Task: estimate the DFT-r2SCAN result for Y2Fe2CP2 in C2/m.
Answer: calculated energy band gap 0.00 eV